Simulation summary

Within DFT-HSE06, the (11-20) surface of Ti$_{4}$AuC$_{2}$As (P-6m2, hexagonal) (7.7 Å slab) is found to have an electronic DOS in a window of about ±0.2 eV centered on the Fermi energy of 0.380 states/eV per atom.